First-principles data

Compound & Symmetry & Functional & Highest zone-centre vibration of the computed cell [cm⁻¹] \\
\hline
In3AlAs4 & Pmm2 & DFT (PBEsol) & 339.2 \\